DFT results

RhCuAl2 (Fm-3m); r2SCAN+rVV10; density: 7.01 g/cm3; decomposition energy ΔEd (compound minus competing phases): 80 meV atom⁻¹; E_coh: 5.02 eV atom⁻¹; DOS at EF: 0.33 per eV per atom
strontium scandate (SrSc2O4) (Pnma); DFT-r2SCAN; density: 4.60 g/cm3; decomposition energy ΔEd (compound minus competing phases): -42 meV atom⁻¹; E_coh: 6.68 eV atom⁻¹; vs measured: density = 4.59 g/cm³